## Mg₂AgB₃ in Cmcm
anisotropic Eliashberg theory in r²SCAN results
T_c (anisotropic Eliashberg, r2SCAN): 1.2 K